Calculations on CuSr2Ge2 (C2/m) with DFT (r2SCAN) yield an electrons per atom (filled shells, Cu 3d) of 9.8, a band centre from the Fermi level (filled shells, Cu 3d) of -2.89 eV, an electrons per atom (filled shells, Ge 4s) of 1.6, a band centre from the Fermi level (filled shells, Ge 4s) of -8.10 eV, an electrons per atom (filled shells, Ge 4p) of 3.7 and a band centre from the Fermi level (filled shells, Ge 4p) of -1.86 eV.
With r2SCAN+U, we obtain for RbCaNpCl6 (P-31c) an electrons per atom (filled shells, Rb 4p) of 6.0, a band centre from the valence band top (filled shells, Rb 4p) of -10.24 eV, an electrons per atom (filled shells, Np 6d) of 1.6, an electrons per atom (filled shells, Np 5f) of 4.2, a band centre from the valence band top (filled shells, Np 5f) of -0.21 eV and an electrons per atom (filled shells, Cl 3p) of 5.6.